Computed values

crystal; symmetry; theory; Cu 3d contribution to N(EF) in states per eV per Cu atom; Cl 3p contribution to N(EF) in states per eV per Cl atom
Cu4KCl7; Pmn2_1; r2SCAN+U+rVV10; 0.27; 0.089